First-principles data

Within Boltzmann transport at a constant relaxation time (r2SCAN's bands fitted to HSE06's, with spin-orbit coupling), AgInTe2 (R3m) (temperature: 300, bands: hse06, doping: 20) is found to have a thermopower at 300 K for electron doping of 10²⁰ cm⁻³ within the constant scattering time approximation of -100 μV K⁻¹, a conductivity effective mass at an electron concentration of 10²⁰ cm⁻³ and 300 K of 0.33 m_0, an n-type Fermi surface complexity factor Nv*K* at 10²⁰ cm⁻³ and 300 K of 4.4, a maximum n-type power factor at 300 K (τ = 10 fs) of 9.1 μW/(cm K²), a doping-optimised n-type power factor along the most favourable axis at 300 K for a 10 fs scattering time of 11.0 μW/(cm K²) and an n-type PF_best/PF_worst at 300 K and the optimal doping for the best axis of 2.1.